Calculated properties

Q: What does PBE give for fluorite-type CoSi$_2$ [#225]?
A: The conventional cell volume (Z = 4) is 155.0 Å³ and the volume per atom is 12.92 Å³.

Task: estimate the r²SCAN+rVV10 result for PtN$_2$O$_7$ [#7].
Answer: volume of the conventional unit cell (80 atoms) 1030 Å³ and volume per atom 12.88 Å³